Simulation summary

With PBEsol, Reuss's bound at 300 K, we obtain for Ho₂AlGe₂ [Immm] a bulk modulus in the Reuss approximation at room temperature calculated with the PBEsol functional of 84.6 GPa.
With PBEsol, Reuss's bound at 300 K, we obtain for AlCrO₃ [R3̄] a bulk modulus in the Reuss approximation at room temperature calculated with the PBEsol functional of 227 GPa.
With PBEsol, Reuss's bound at 300 K, we obtain for filled skutterudite LaRu4As12 [Im-3] a bulk modulus in the Reuss approximation at room temperature calculated with the PBEsol functional of 134.4 GPa.
Calculations on Zr₃Nb₂Sn₃B [P6₃/mcm] with PBEsol, Reuss's bound at 300 K yield a bulk modulus in the Reuss approximation at room temperature calculated with the PBEsol functional of 141.3 GPa.
Calculations on LiNi₂Ga₃ [P3̄m1] with PBEsol, Reuss's bound at 300 K yield a bulk modulus in the Reuss approximation at room temperature calculated with the PBEsol functional of 114 GPa.
With PBEsol, Reuss's bound at 300 K, we obtain for InSn7 [P-43m] a bulk modulus in the Reuss approximation at room temperature calculated with the PBEsol functional of 39.1 GPa.
With PBEsol, Reuss's bound at 300 K, we obtain for LaCu₆P₂ [P4/mmm] a bulk modulus in the Reuss approximation at room temperature calculated with the PBEsol functional of 111 GPa.
With PBEsol, Reuss's bound at 300 K, we obtain for Li₆AuZn [Fm3̄m] a bulk modulus in the Reuss approximation at room temperature calculated with the PBEsol functional of 25.6 GPa.
Calculations on Zr₃O [P3̄1m] with PBEsol, Reuss's bound at 300 K yield a bulk modulus in the Reuss approximation at room temperature calculated with the PBEsol functional of 138 GPa.
With PBEsol, Reuss's bound at 300 K, we obtain for TbRhIn [P6̄2m] a bulk modulus in the Reuss approximation at room temperature calculated with the PBEsol functional of 105.5 GPa.
With PBEsol, Reuss's bound at 300 K, we obtain for LaRhGeSi [Cmcm] a bulk modulus in the Reuss approximation at room temperature calculated with the PBEsol functional of 113 GPa.
With PBEsol, Reuss's bound at 300 K, we obtain for Ac2Ti2As2O3 [I4/mmm] a bulk modulus in the Reuss approximation at room temperature calculated with the PBEsol functional of 87 GPa.
With PBEsol, Reuss's bound at 300 K, we obtain for Th₅Sb₄ [P6₃/mcm] a bulk modulus in the Reuss approximation at room temperature calculated with the PBEsol functional of 87.1 GPa.
With PBEsol, Reuss's bound at 300 K, we obtain for Hf₂NbB₄N [P6₃/mmc] a bulk modulus in the Reuss approximation at room temperature calculated with the PBEsol functional of 271 GPa.
Calculations on Hf₂BN [R3m] with PBEsol, Reuss's bound at 300 K yield a bulk modulus in the Reuss approximation at room temperature calculated with the PBEsol functional of 219 GPa.
Calculations on CaCN2 [R-3m] with PBEsol, Reuss's bound at 300 K yield a bulk modulus in the Reuss approximation at room temperature calculated with the PBEsol functional of 65.8 GPa.